First-principles data

Meep, on r²SCAN+U gives CuFe2V3O12 in P-1 (gap: own, wavelength: 248, period: 100, width: 30, height: 150) a polarization extinction ratio (PER) of the wire grid at 248 nm of 20.2 dB and a TM transmittance of the wire-grid polarizer at 248 nm of 49 %.